DFT results

I4/mmm Pt2Si(101) on R-3c AlF3(01-12) by r2SCAN+rVV10 -> minimum atom–atom distance between film and substrate 2.52 Å, interfacial dipole -0.03 eV
tetragonal ZnSnP<sub>2</sub>(100) covered by rock-salt ThP(100) by r2SCAN+rVV10 -> minimum atom–atom distance between film and substrate 2.93 Å, interfacial dipole -1.53 eV
cubic CuBr(110) covered by fcc Pt(110) by r2SCAN+rVV10 -> minimum atom–atom distance between film and substrate 2.47 Å, interfacial dipole 0.47 eV
cubic SrTiO<sub>3</sub>(100) covered by tetragonal MoO<sub>2</sub>(100) by r2SCAN+rVV10 -> minimum atom–atom distance between film and substrate 1.79 Å, interfacial dipole 1.25 eV
cubic BaNbO<sub>3</sub>(110) covered by hexagonal Ti<sub>3</sub>Se<sub>4</sub>(10-10) by r2SCAN+rVV10 -> minimum atom–atom distance between film and substrate 1.88 Å
cubic SiC<sub>2</sub>N<sub>4</sub>(110) covered by CsCl-type YbIn(110) by r2SCAN+rVV10 -> minimum atom–atom distance between film and substrate 2.41 Å, interfacial dipole 0.79 eV
cubic GaSb(111)A covered by hexagonal Zr<sub>5</sub>Al<sub>3</sub>C(0001) by r2SCAN+rVV10 -> minimum atom–atom distance between film and substrate 2.20 Å
rhombohedral BaTiO<sub>3</sub>(11-20) covered by tetragonal Zr<sub>3</sub>Ge(110) by r2SCAN+rVV10 -> minimum atom–atom distance between film and substrate 2.09 Å, interfacial dipole 0.20 eV